DFT results

Crystal, Symmetry, System, Method, Surface energy [J/m²]
Ag2Nb3S6 (silver niobium sulfide), Cmc21, (001) facet, r²SCAN, 0.6
(213)-oriented W4TiSiB2 surface, I4/mcm, -, r²SCAN, 3.1
(011)-oriented Ag2TeO3 surface, P21/c, O termination above Te, r²SCAN, 0.3
(110)-oriented γ-BeLi2SiO4 surface, -, -, r²SCAN, 0.7
(0001)-oriented intermetallic Pt3InSn surface, R-3m, -, r²SCAN, 0.9
(20-21)-oriented intermetallic ScHf3Zr2 surface, P-62m, -, r²SCAN, 2.0
YPd2Si2 (yttrium palladium silicide), I4/mmm, "(101) facet, a half layer of Y termination above Pd", r²SCAN, 1.7
(101)-oriented PH4Br surface, P4/nmm, -, r2SCAN+rVV10, 0.3